First-principles data

[HSE06@PBE] LiNbO2 (space group P63/mmc), -1.5% biaxial strain in the (0001) plane: calculated bandgap energy = 2.54 eV
[PBEsol] 211 MAX phase Ti2AlC, constrained to the Ti2GaC lattice: calculated bandgap energy = 0.00 eV; vs experiment: unstrained Ti2AlC (MAX phase, P63/mmc): band gap 0 eV (a metal, no gap)
[HSE06] F6 Ge1 Sr1 (space group R-3m): calculated bandgap energy = 8.33 eV
[r2SCAN] As1 Na1 Pd1 (space group P6_3/mmc): calculated bandgap energy = 0.00 eV
[r²SCAN+rVV10] LiCuS (space group Cmcm): calculated bandgap energy = 1.41 eV; vs experiment: LiCuS (phase not stated): optical gap 2.0 eV (indirect transition assumed, sputtered film, optical transmission and reflection)
[HSE06] Bi1 Ir1 Se1 (space group Pca2_1): calculated bandgap energy = 1.12 eV
[r2SCAN] K1 Li1 O1 (space group P4/nmm): calculated bandgap energy = 3.98 eV
[HSE06] B1 O3 Sb1 (space group R3c): calculated bandgap energy = 4.22 eV
[HSE06] Ge3Si (space group P-4m2), +4.5% uniaxial strain along [001], other dimensions held: calculated bandgap energy = 0.61 eV
[HSE06] Ag3I2Br (space group Pmmm): calculated bandgap energy = 1.64 eV
[r²SCAN+rVV10] Cs2RbAu3As2 (space group R-3m): calculated bandgap energy = 1.51 eV
[HSE06+D3] F3 Li1 Sn1 (space group Cmc2_1): calculated bandgap energy = 4.66 eV